Calculated properties

HfGeS4 [Cmc2_1] | r²SCAN+rVV10 | formation energy: -1.02 eV/atom
Y3Cu [P4/mmm] | mBEEF | density of states within about 0.4 eV of the Fermi level: 1.257 states/eV per atom
HfSnSe4 [C2/m], at 300 kelvin | r²SCAN+rVV10 | frequency below which heat is carried (50%): 27 cm-1 | frequency below which heat is carried (90%): 83 cm-1
NbGaAl [Imm2] | r2SCAN | bulk modulus: 136 GPa